formula  symmetry  system  theory  result
vacancy-ordered double perovskite Rb₂SnCl₆  -  0.5 GPa  DFT-PBEsol  lowest Γ-point phonon frequency excluding acoustic modes (imaginary reported as negative) 28.92 1/cm
MoSi2-type Ti2Pd  I4/mmm  +0.75% biaxial strain in the (001) plane  DFT-PBEsol  lowest Γ-point phonon frequency excluding acoustic modes (imaginary reported as negative) 155.0 1/cm; phonon contribution to the basal-plane electrical resistivity at room temperature 13.88 μΩ cm; ρ_c (phonon-limited, 300 K) 18.59 μΩ cm; λ_e-ph 0.282; electronic mean free path at room temperature 7.881 nm
cubic Li₃Sb  Fm-3m  (001) in-plane biaxial strain of +1.6%  DFT-PBEsol  lowest Γ-point phonon frequency excluding acoustic modes (imaginary reported as negative) 160.8 1/cm
hexagonal Mo₃InTe₃  P6₃/m  -  DFT (LDA)  lowest Γ-point phonon frequency excluding acoustic modes (imaginary reported as negative) 40.11 1/cm